With derived from the RPA on formation and cohesion (on PBEsol's orbitals), we obtain for Li5N3Ni3 (P-62m, #189) a RPA-calculated energy of formation per atom of nitrogen of -1.19 eV.